Calculated properties

## NaAgMnBr6 in P312, #149
r2SCAN+U+rVV10 results
magnetic moment per formula unit: 0.00 μB

## Sr8Rh3NbO16 in I-42m
r2SCAN meta-GGA results
magnetic moment per formula unit: 1.99 μB

## KCu3O2 in C2/m, #12
HSE06 hybrid DFT results
magnetic moment per formula unit: 0.00 μB

## silver hexachlororhenate (Ag2ReCl6) in P-31m, #162
r2SCAN meta-GGA results
magnetic moment per formula unit: 0.00 μB

## cobalt pernitride (CoN2) in Pnnm, #58
rVV10 results
magnetic moment per formula unit: 0.51 μB

## FeTaS2Se2 in P-6m2, #187
LAK results
remark: another spin order may be lower
magnetic moment per formula unit: 2.29 μB

## Ba3Fe2O6 in I4/mmm, #139
r2SCAN meta-GGA results
magnetic moment per formula unit: 0.00 μB

## LuFe2O4 in P2/m, #10
r2SCAN+U+rVV10 results
magnetic moment per formula unit: 0.00 μB

## AlB2-type plutonium diboride in P6/mmm, #191
v2-sregTM results
remark: not the ground state
magnetic moment per formula unit: 3.79 μB

## Am2O2BrCl in P4mm
mBEEF results
remark: another spin order may be lower
magnetic moment per formula unit: 12.0 μB

## MgMoO in Ima2, #46
r2SCAN meta-GGA results
magnetic moment per formula unit: 0.22 μB

## Ba3FeC4 in P-1
r2SCAN meta-GGA results
remark: another spin order may be lower
magnetic moment per formula unit: 1.06 μB

## NaRa in Pm-3m, #221
r2SCAN meta-GGA results
magnetic moment per formula unit: 0.00 μB

## Zn2GaMoO5 in R3m
r2SCAN+U results
magnetic moment per formula unit: 0.00 μB

## AlSiP3 in Pnma, #62
r2SCANh results
magnetic moment per formula unit: 0.00 μB

## FeB-type TiSi in Pnma
r2SCAN meta-GGA results
magnetic moment per formula unit: 0.00 μB